DFT results

Q: What does GGA-PBE give for CsCl-type YbIr?
A: The cell volume V (Z = 1) is 38.78 Å³ and the volume per atom is 19.39 Å³.

Q: What does r2SCAN meta-GGA give for Sc2CuSi2 in P4/mbm?
A: The volume of the conventional unit cell (10 atoms) is 165.5 Å³.

Task: estimate the GGA-PBEsol result for CdHgSSe in R3m.
Answer: cell volume (hexagonal axes) 322.2 Å³ and number of atoms in the cell 12

Q: What does HSE06+D3 give for Ti2Sn2S5Se3 in P3m1?
A: The conventional cell volume is 271.2 Å³, the number of atoms in the cell is 12 and the volume per atom is 22.60 Å³.

Task: estimate the PET-OMat-S (machine-learned potential) result for VW2 in I4/mmm.
Answer: volume of the unit cell (Z = 2) 91.13 Å³

Task: estimate the DFT-LDA result for BaCo2O6 in P-31m (remark: doubtful).
Answer: unit-cell volume 110.1 Å³ and number of atoms in the cell 9

Task: estimate the r2SCAN meta-GGA result for yellow-phase cesium lead triiodide.
Answer: volume of the conventional unit cell 931.8 Å³ and number of atoms in the cell 20

Q: What does HSE06 hybrid DFT give for lithium antimonate in R3c?
A: The unit cell volume (hexagonal axes) is 305.4 Å³, the number of formula units Z is 6 and the volume per atom is 10.18 Å³.

Q: What does SCAN+rVV10 give for BaSrPt2As2 in P-3m1?
A: The volume of the unit cell is 145.3 Å³ and the number of formula units Z is 1.

Task: estimate the r2SCAN meta-GGA result for sodium nitrite in Imm2.
Answer: volume of the unit cell 103.8 Å³ and number of atoms in the cell 8

Q: What does GGA-PBEsol give for ZnCdAs2O7 in Cc?
A: The unit-cell volume (44 atoms) is 563.0 Å³.

Q: What does r2SCAN meta-GGA give for Sc3NbN4 in Pm-3m?
A: The volume of the unit cell (Z = 1) is 88.26 Å³.

Q: What does r2SCAN+rVV10 give for CuZrSbO5 in Pc?
A: The unit cell volume is 734.7 Å³ and the number of formula units Z is 8.

Task: estimate the PET-MAD-S 1.6+D3(BJ) (machine-learned potential) result for SiCl3 in R-3.
Answer: unit cell volume (hexagonal axes, Z = 6) 686.9 Å³

Task: estimate the r2SCAN meta-GGA result for SrSc2TiS6 in C2/c.
Answer: unit-cell volume 968.0 Å³ and number of atoms in the cell 40

Task: estimate the rVV10 result for CS2 in P42/mnm.
Answer: unit cell volume 154.9 Å³ and number of formula units Z 2

Q: What does HSE06 hybrid DFT give for VSi2 in I4/mmm?
A: The volume of the unit cell is 74.67 Å³, the number of atoms in the cell is 6 and the volume per atom is 12.44 Å³.

Q: What does r2SCAN+rVV10 give for Pr4SiSe3 in I4/mmm?
A: The conventional cell volume (Z = 2) is 439.0 Å³.

Task: estimate the r2SCAN meta-GGA result for Na2Zn(SeO4)2·2H2O in P-1.
Answer: unit cell volume (19 atoms) 204.2 Å³ and volume per atom 10.75 Å³

Task: estimate the GFN1-xTB (tight binding) result for NiAs-type niobium monosulfide (remark: doubtful: it relaxed to a cell whose proportions differ from the given one's by over 8%).
Answer: unit-cell volume 65.59 Å³ and number of atoms in the cell 4

Task: estimate the GGA-PBEsol result for coesite (SiO2) in C2/c.
Answer: unit cell volume (48 atoms) 556.3 Å³

Q: What does r2SCAN meta-GGA give for CoNi2Al4 in R-3m?
A: The unit cell volume (hexagonal axes, 21 atoms) is 269.2 Å³ and the volume per atom is 12.82 Å³.

Task: estimate the r2SCAN meta-GGA result for CaCd2ZnS4 in Pc.
Answer: unit cell volume (Z = 2) 400.3 Å³

Q: What does HSEsol give for Mg3CdTe4 in P-4m2?
A: The unit-cell volume is 267.1 Å³ and the number of formula units Z is 1.